DFT results

r²SCAN gives LiZnVO4 [I212121] a unit-cell volume (28 atoms) of 331.2 Å³ and a volume per atom of 11.83 Å³.

PET-MAD-S 1.6 (machine-learned potential) predicts that Zn2TiSnO6 [R3] has a unit cell volume (hexagonal axes, 30 atoms) of 322.0 Å³.

r²SCAN predicts that Hf3Ti3N5 [Cm] has a unit cell volume of 253.4 Å³, a number of atoms in the cell of 22 and a volume per atom of 11.52 Å³.

r²SCAN predicts that VRu [Pmma] has a unit-cell volume of 161.2 Å³ and a number of atoms in the cell of 12.